Simulation summary

1. LaSi (Cmcm): MACE-MPA-0 (machine-learned potential) conventional cell volume 404.8 Å³, number of atoms in the cell 16
2. BaPbAg2Te2F2 (P4mm): DFT-LDA cell volume (8 atoms) 177.0 Å³